Simulation summary

Task: estimate the DFT-LDA result for Ir-site Fe in ullmannite-type IrSbSe (1 in every 8 substituted) (remark: doubtful: it includes the strain energy of another functional's geometry).
Answer: energy of substitution 1.11 eV

Q: What does r2SCAN + spin-orbit coupling give for TiNi3Pt4 (I4/mmm, no. 139)?
A: The magnetization due to electron spin is 0.31 T.